Computed values

Within r2SCAN, CrFeRh14 (P4/mmm) is found to have a N_3d(E_F) of Cr in states/(eV·Cr atom) of 0.96, a N_3d(E_F) of Fe in states/(eV·Fe atom) of 0.50 and a N_4d(E_F) of Rh in states/(eV·Rh atom) of 1.10. HfCu12 (I4/mmm) was studied in r2SCAN, where its reflectance at 450 nm equals 63 %, its reflectance at 550 nm equals 59 %, its reflectance at 633 nm equals 65 % and its reflectance at 650 nm equals 67 %. Within HSE06 with spin–orbit coupling, n-type carriers in K2NaAlP2 (#72) is found to have a thermopower at 300 K for a doping level of 1e+18 cm⁻³ of -360 uV/K, a thermopower at 300 K for a doping level of 1e+19 cm⁻³ of -200 uV/K, a thermopower at 300 K for a doping level of 1e+20 cm⁻³ of -104 uV/K and a thermopower at 300 K for a doping level of 1e+21 cm⁻³ of -36 uV/K. YRuO3 (#62) was studied in r2SCAN, where its shortest Ru–O distance equals 2.02 Å and its shortest Y–O distance equals 2.24 Å.